Computed values

[DFT-PBEsol] Ca3GeS4 (Pmm2) (remark: doubtful): static dielectric constant = 39.7
[DFT-PBEsol] Br2LiO4Sb3 (Amm2): static dielectric constant = 37.9
[DFT-r2SCAN] BaFGeSc (P4/nmm), +2% biaxial strain in the (110) plane, other dimensions held (remark: doubtful): static dielectric constant = 20.5
[r2SCAN+U and HSE06] CrHfF6 (I4/mmm) (remark: has imaginary modes): static dielectric constant = 5.4
[DFT-r2SCAN] BaHo2O4 (barium holmium oxide) (Pnma): static dielectric constant = 17.7
[DFT-r2SCAN] Ca2O7P2 (C2/m): static dielectric constant = 7.2; vs observed: Ca2O7P2 (α, P21/c): static permittivity 7.8 (ceramic, microwave frequency)
[DFT-PBEsol] RaSrBr4 (radium strontium bromide) (R-3m), +1% biaxial strain in the (0001) plane: static dielectric constant = 8.8
[DFT-PBEsol] Cs2WO4 (I-42m): static dielectric constant = 4.5
[DFT-PBEsol] HfTiO4 (hafnium titanium oxide) (P-42_1m) (remark: doubtful): static dielectric constant = 137.0; vs observed: HfTiO4 (phase not stated): static permittivity 34.6 (ceramic, furnace-cooled (low) form)
[r2SCANh] Pb3Zn3(TeO6)(PO4)2 (P321): static dielectric constant = 19.8
[DFT-r2SCAN] O8TeTi3 (P1): static dielectric constant = 9.6
[DFT-r2SCAN] AuBaFSe (Cmme): static dielectric constant = 11.0
[r2SCANh] BeSO4 (I-4): static dielectric constant = 4.2
[DFT-PBEsol] Cs4Li2Na2Se3Te (Fmm2): static dielectric constant = 11.4
[DFT-r2SCAN] ZrTi2Ni3Si3 (zirconium titanium nickel silicide) (P3m1), +3% biaxial strain in the (0001) plane, other dimensions held (remark: doubtful): static dielectric constant = 26.9
[DFT-PBEsol] LiZnP (lithium zinc phosphide) (P4/nmm) (remark: doubtful): static dielectric constant = 23.8; vs observed: LiZnP (zincblende, F-43m): static permittivity 9.6